Computed values

formula & symmetry & system & expt. & method & remark & result \\
\hline
Ga1 P1 S2 Se2 & P1 & - & - & DFT-r2SCAN & - & shear sound speed (polycrystalline) 2.177 km/s; elastic Debye temperature θ$_{D}$ 245.9 K \\
GeIn$_{2}$Te$_{4}$ & #12 & - & - & DFT-r2SCAN & doubtful: it includes the strain energy of another functional's geometry & E$_{form}$ -0.25 eV atom⁻¹ \\
P63/mmc Os(0001) on Pm-3m YB6(111) & - & - & - & r2SCAN+rVV10 & - & interface separation energy 3.47 J/m^2; shortest film–substrate distance 2.16 Å; contact potential difference 1.19 eV \\
Be2CdZn2S5 & R3m & +3% biaxial strain in the (11-20) plane, other dimensions held & - & DFT-PBEsol & without LO-TO splitting & highest phonon wavenumber at q = 0 (without LO–TO splitting) 585 cm-1 \\
GaPt$_{5}$ & #65 & - & - & DFT-r2SCAN & - & volume-normalized absorption cross section of a small nanosphere in water (400–700 nm) 12 μm²/μm³; volume-normalized absorption cross section of a small nanosphere in water (700–1350 nm) 3.4 μm²/μm³ \\
monoclinic SnZnTlBr$_{5}$ & #15 & - & - & r2SCAN+rVV10 & - & principal component of the electric field gradient at the tin site -8.99 ×10²¹ V/m²; asymmetry parameter of the electric field gradient at Sn 0.14 \\
CrFe$_{2}$ & #139 & - & - & DFT-r2SCAN & - & (ρλ)_max (worst transport axis) 14.1 ×10⁻¹⁶ Ω m²; current spin polarisation P -31 % \\
melt-quenched amorphous 58La$_{2}$O$_{3}$–42Al$_{2}$O$_{3}$ (mol%) & - & - & - & r2SCAN+rVV10 & a learned potential made the glass & harmonic vibrational heat capacity per unit mass at 500 K 0.481 kJ/(kg K); harmonic vibrational heat capacity per unit mass at 600 K 0.497 kJ/(kg K) \\
BCoH$_{2}$O$_{6}$P & #152 & - & - & r2SCAN+U & - & shear modulus 47.1 GPa; tensile modulus 122 GPa; ν 0.30; density ρ 3.23 g/cm³; hydrostatic bulk modulus 101 GPa; elastic anisotropy (universal index) 0.12 \\
(1 0 0)-oriented GeSbTi surface & #129 & top layer GeSbTi, then GeSbTi & - & DFT-r2SCAN & - & half the trace of the surface stress tensor (tensile positive) 1.3 N/m \\
β′-As$_{2}$Te$_{3}$ & - & - & As2Te3 (phase not stated): refractive index = 3.8 (film, wavelength 1-8 um) & r2SCAN+rVV10 shifted to the HSE06 gap & - & index of refraction for b-polarized light (589 nm) 5.41; index of refraction at 3° to the a-axis for a wavelength of 589 nm 5.31; n (λ = 589 nm, E nearly ⊥ ab) 6.96 \\
Sr2CaF6 & Immm & - & - & DFT-r2SCAN & - & stiffness matrix element C$_{44}$ 33.1 GPa; stiffness matrix element C$_{55}$ 44.6 GPa; stiffness matrix element C$_{66}$ 30.2 GPa \\
SrHg(111) (Pm$\bar{3}$m) deposited on InSe(0001) (R3m) & - & - & - & r2SCAN+rVV10 & - & shortest film–substrate distance 3.00 Å; interface dipole (ID) -2.21 eV \\
Au$_{2}$PdZn$_{4}$ & #65 & - & - & DFT-r2SCAN & - & ε$_{1}$ at 633 nm -17; imaginary relative permittivity (2nk) at 633 nm 9.0 \\
NaNiO2 & Pmmn & (100) surface, 5.6 Å film & - & PET-OMat-S (machine-learned potential) & - & surface energy σ 1.56 J/m^2 \\
AlCu & #123 & - & - & DFT-r2SCAN & - & (ρλ)_max (worst transport axis) 10.8 ×10⁻¹⁶ Ω m² \\
Tl-2201 (Ba$_{2}$CuO$_{6}$Tl$_{2}$) & #139 & - & - & DFT-r2SCAN & - & logarithmic volume derivative of the magnetic moment 1.70; hydrostatic bulk modulus 81.8 GPa \\
BiO$_{6}$RuTi & #149 & - & - & DFT-r2SCAN & - & energy offset ΔE to the next same-spin valence band 0.49 eV \\
SnPb3SSe2Te & Pmm2 & - & - & DFT-HSE06 & doubtful: the gap is so narrow that the bands may be inverted & effective mass of electrons 0.14 m0 \\
BiRh2Te2 & P63/mmc & - & - & r2SCAN+rVV10 & - & imaginary part of the interband dielectric function at 0.5 eV 43; imaginary part of the interband dielectric function at 0.75 eV 50; imaginary part of the interband dielectric function at 1 eV 46; imaginary part of the interband dielectric function at 1.25 eV 40; imaginary part of the interband dielectric function at 1.5 eV 27; imaginary part of the interband dielectric function at 2 eV 20 \\
C$_{11}$H$_{18}$CdO$_{10}$ & #2 & - & - & r2SCAN+rVV10 & - & principal component of the electric field gradient at the cadmium site 6.85 ×10²¹ V/m²; asymmetry parameter of the electric field gradient at Cd 0.44 \\
Mg/ZnS(110) interface & - & - & Mg on ZnS: Schottky barrier for electrons = 0.82 eV (300 K, n-type; average where reported values spread) & r2SCAN with HSE06 band edges & this method failed a lab check: a barrier's change between two contacts on one III–V crystal; this method failed a lab check: a barrier's change between two nitrides or other such compounds on Si or Ge & Φ$_{Bn}$ 1.18 eV; Φ$_{Bp}$ 2.18 eV \\
Ba$_{2}$PPd$_{6}$Si & #166 & - & - & DFT-r2SCAN & - & imaginary part of the interband dielectric function at 0.5 eV 24; imaginary part of the interband dielectric function at 0.75 eV 36; imaginary part of the interband dielectric function at 1 eV 27; imaginary part of the interband dielectric function at 1.25 eV 11; imaginary part of the interband dielectric function at 1.5 eV 14; imaginary part of the interband dielectric function at 2 eV 16 \\
CdAu2F8 & P4/mcc & - & - & DFT-r2SCAN & - & stiffness matrix element C$_{11}$ 43.4 GPa; stiffness matrix element C$_{12}$ 5.8 GPa; stiffness matrix element C$_{13}$ 21.3 GPa; stiffness matrix element C$_{33}$ 73.7 GPa; stiffness matrix element C$_{44}$ 23.2 GPa; stiffness matrix element C$_{66}$ 16.4 GPa \\
AlCa$_{3}$In$_{2}$ & #65 & in the unit cell of Ca$_{3}$In$_{2}$Sn & - & DFT (LDA) & - & D(E) averaged from about 0.2 eV below to about 0.2 eV above E$_{F}$ 0.484 states/eV per atom \\
Cr$_{4}$Mn & #12 & - & - & DFT-r2SCAN & - & bulk modulus B$_{0}$ 90 GPa \\
CoMnW & #74 & - & - & DFT-r2SCAN & With all its spins parallel, the crystal lies 130 meV per spin above this order in r2SCAN, which is far less than in the model. So its spins don't follow the model, and none of these values can be relied on & average on-site plus induced spin moment μ$_{s}$ per Mn 2.81 Bohr magnetons \\
AlSe2 & C2/m & - & - & r2SCAN+rVV10 & - & average volume per atom 24.1 Å³/atom \\
Ba$_{5}$O$_{2}$P$_{2}$ & #46 & - & - & r2SCAN+rVV10 & - & E$_{form}$ -1.95 eV atom⁻¹ \\
B$_{8}$Eu$_{3}$O$_{16}$ & #2 & - & - & DFT-HSE06 & - & computed spin-resolved band gap (one channel) 7.31 eV \\
AlHSSi$_{2}$ & #156 & - & - & rev-vdW-DF2 & - & G$_{H}$ 22.83 GPa; modulus of elasticity (Hill average) 55.38 GPa; C$_{11}$ 123.3 GPa; C$_{12}$ 31.72 GPa; C$_{13}$ 10.99 GPa \\
Co$_{5}$Ti$_{4}$V & #123 & - & - & DFT-r2SCAN & metallic, and in good metals electrons carry most of the heat & bulk-to-shear modulus ratio 1.85; speed of longitudinal sound waves 6.53 km/s; shear wave velocity 3.66 km/s; mean sound velocity v$_{m}$ 4.07 km/s; Θ$_{D}$ 515 K; κ$_{min}$ 1.4 W m⁻¹ K⁻¹ \\